Task: estimate the r²SCAN result for tetragonal Sc$_3$ZrGa$_{12}$ (P4/mmm).
Answer: elastic constant (C11) 153 GPa, elastic constant (C12) 55.2 GPa, elastic constant (C13) 54.6 GPa, elastic constant (C33) 153 GPa, elastic constant (C44) 29.6 GPa and elastic constant (C66) 31.3 GPa